Calculated properties

Within HSE06 hybrid DFT, Zr5MnSb2 (space group I4/mcm) is found to have a density of states within about 0.4 eV of the Fermi level of 0.608 states/eV per atom, a spin polarisation near the Fermi level of 32.51 % and a largest spin moment on one atom of 3.418 μB.
Within r2SCAN meta-GGA, Mg3Rb4H10 (space group Cmce) is found to have an electrons per atom (filled shells, Rb 4p) of 6.0, a band centre from the valence band top (filled shells, Rb 4p) of -10.25 eV, an electrons per atom (filled shells, H 1s) of 1.7 and a band centre from the valence band top (filled shells, H 1s) of -1.40 eV.
Bi2CaO4 (space group P4_2/mbc) was studied in r²SCAN+rVV10, where its volume equals 18.9 Å³/atom.
Within DFT-LDA, Pt6CrMo (space group P4/mmm) is found to have a magnetic moment of 0.49 μB/atom.
Within r2SCAN meta-GGA, Sn16Cd8Be7MgP32 (102) (space group P-4) (remark: may be polar) is found to have a surface energy of 0.84 J/m2.
Sn2In3AuCa3 (space group P-62m) was studied in r2SCAN meta-GGA, where its formation energy equals -0.67 eV/atom.
LiP5 (space group Pna2_1) was studied in r2SCAN meta-GGA, where its distance to the next valence band equals 0.00 eV.
CuPt8Y3 (space group R3m) was studied in r2SCAN meta-GGA, where its field gradient Vzz (Cu) equals -1.51 ×10²¹ V/m², its field gradient's asymmetry (Cu) equals 0.00, its quadrupole coupling size (Cu) equals 8.01 MHz and its highest NQR line (Cu) equals 4.01 MHz.
Within r²SCAN+rVV10, HgAsP (space group P3m1) is found to have a formation energy of 0.07 eV/atom.
Within optB88-vdW, AlCdSbSe (space group R3m) (under biaxial strain of -3% in the (0001) plane) is found to have a lowest optical phonon at the zone centre (negative if imaginary) of 40.93 cm⁻¹.
Within r²SCAN+U, α-Co2SiO4 is found to have a rms displacement along one axis at 0 K (Co) of 0.041 Å, a rms displacement along one axis at 0 K (Si) of 0.041 Å and a rms displacement along one axis at 0 K (O) of 0.054 Å.
Pd2HfSi2 (100) (space group I4/mmm) (3.9-Å-thick slab) was studied in r2SCAN meta-GGA, where its density of states within about 0.2 eV of the Fermi level equals 0.402 states/eV per atom.
Within r²SCAN+rVV10, Ti6SeO5 (space group P-62m) (under biaxial strain of -2% in the (10-10) plane) is found to have a volume of 10.5 Å³/atom.
MoRb2Cl6 (space group R-3m) was studied in r²SCAN+U+rVV10, where its mean Bader basin volume (Rb) equals 26.8 Å³, its mean Bader basin volume (Mo) equals 12.2 Å³ and its mean Bader basin volume (Cl) equals 29.6 Å³.
Cr4Nb2Si5 (space group Ibam) was studied in r2SCAN meta-GGA, where its bulk modulus equals 168 GPa.
Within r2SCAN meta-GGA, Ag8Cu8Hg8Ge7MoS32 (space group I-4) (remark: the magnetic order is undecided) is found to have a largest atomic moment of 1.05 μB, a magnetisation of 0.02 T and a lead of parallel spins over the best other order of 0.0 meV per magnetic atom.
Within r2SCAN meta-GGA, the (110) surface of MnRh2Ga (space group Fm-3m) (4.2 Å film) is found to have a surface energy of 1.95 J/m2.
BiMnO5P (space group P-1) was studied in r²SCAN+U, where its mean on site force constant (Bi) equals 229 N/m, its mean on site force constant (Mn) equals 134 N/m, its mean on site force constant (P) equals 961 N/m and its mean on site force constant (O) equals 285 N/m.
Within r²SCAN+U, Fe12O13 (space group P1) is found to have a magnetic moment of 0.00 μB/atom.
Within r²SCAN shifted to the HSE06 gap, Al2Ga2GeO8 (space group C2/m) is found to have a refractive index at 589 nm (at 23° from a) of 1.77, a refractive index at 589 nm (at 12° from c) of 1.79 and a refractive index at 589 nm (along b) of 1.80.
WSnCu6S8 (space group P-4m2) was studied in r2SCAN meta-GGA, where its absorption of a small sphere in water (400 to 700 nm) equals 19 μm²/μm³ and its absorption of a small sphere in water (700 to 1350 nm) equals 4.7 μm²/μm³.
Within r2SCAN meta-GGA, YOF (space group P21/c) is found to have a rms displacement at 298 K (Y, a) of 0.063 Å, a rms displacement at 298 K (Y, b) of 0.062 Å, a rms displacement at 298 K (Y, c) of 0.064 Å, a rms displacement at 298 K (O, a) of 0.082 Å, a rms displacement at 298 K (O, b) of 0.069 Å and a rms displacement at 298 K (O, c) of 0.071 Å.
Ag2K3Cl7 (space group I4/mmm) was studied in r²SCAN+rVV10, where its reflectance (450 nm) equals 1 %, its reflectance (550 nm) equals 8 %, its reflectance (633 nm) equals 28 % and its reflectance (650 nm) equals 31 %.
Pm2PrRb3Te6 (space group C2/m) was studied in r²SCAN+rVV10, where its electron effective mass equals 0.49 m_e.
Within r2SCAN meta-GGA, GaFe2Sc6 (space group Immm) is found to have a magnetic moment of 0.23 μB/atom.
Within r²SCAN+DMFT at 600 K, paramagnetic, Ti4MgN5 (space group Immm) is found to have a mass enhancement by DMFT of 1.17, an electronic heat capacity coefficient γ by DMFT, per formula unit of 8.0 mJ/(mol K²), an instantaneous local moment by DMFT of 1.395 μB, a lasting local moment by DMFT of 0.08 μB and a paramagnet's gap by DMFT of 0.0 eV.
Within r²SCAN+U, MnV2O10P2 (space group P2_1/c) is found to have a hole mass (at 24° from a) of 12 m_e and a hole mass (along b) of 33 m_e.
tetragonal Pd4Se(110) on cubic CaS(100) was studied in r²SCAN+rVV10 with HSE06 band edges (remark: this method failed a lab check: a barrier's change between two metals on one substrate), where its electron barrier equals 1.48 eV and its hole barrier equals 1.91 eV.
The (0001) surface of Hf6In2N (space group P-3m1) (20.4 Å film) was studied in r²SCAN+SOC, where its work function equals 4.29 eV.
Within r²SCAN+D3(BJ)-ATM, MgBaOS (space group P6_3mc) (lattice parameters set to BaCdOS values) is found to have a lowest optical phonon at the zone centre (negative if imaginary) of 47.25 cm⁻¹, a mean electronic relative permittivity of 3.736, a long-wavelength refractive index (mean over directions) of 1.933 and a birefringence (extraordinary less ordinary index) of -0.084.
A neutral C interstitial in Zr10Si7 (space group P-31m) (34-atom cell, Si-rich) was studied in SevenNet-l3i5 (machine-learned potential), where its formation energy equals -0.70 eV.
Within r²SCAN with HSE06 band edges, an aluminum atom occupying a zinc lattice site (Al_Zn) in ZnMg3O4 (space group Cm) (defect formation energy minimized over growth conditions) (remark: further charges may be stable) is found to have a formation energy with Fermi level at valence band top (charge +1) of -2.88 eV and a formation energy with Fermi level at valence band top (charge 0) of 1.33 eV.